Simulation summary

At the r2SCAN+U level, Ni2CoMoO6 [R3] shows a cell volume (hexagonal axes, 30 atoms) of 310.5 Å³. According to PET-OMAD-S (machine-learned potential), Sr3Zn3BiAs2H3 [R3] has a unit cell volume (hexagonal axes) of 693.1 Å³, a number of formula units Z of 3 and a volume per atom of 19.25 Å³. According to r2SCAN+rVV10, KBa2Te3 [C2/m] has a conventional cell volume of 993.4 Å³ and a number of atoms in the cell of 24. According to GGA-PBEsol, Hf4RhIn [P4/mmm] has a volume of the unit cell (Z = 1) of 119.2 Å³ and a volume per atom of 19.87 Å³.